Computed values

With GGA-PBE, we obtain for InGa2AlSe6 (space group R3) a cell volume V (hexagonal axes) of 697.4 Å³ and a number of atoms in the cell of 30.